First-principles data

O6RbRuTe (P312, #149) by r²SCAN -> total magnetic moment 0.00 μB per formula unit
BeCl6CuTl2 (P21/m, #11) by r²SCAN+rVV10 -> magnetic moment per formula unit 0.00 μB
CInMn3 (Pm-3m, #221) by WC (remark: other calculations of this phase find no net moment) -> net magnetic moment 4.21 μB per formula unit
Ho3O6Sc (R-3, #148) by r²SCAN (remark: 4f moments left out) -> total magnetic moment 0.00 μB per formula unit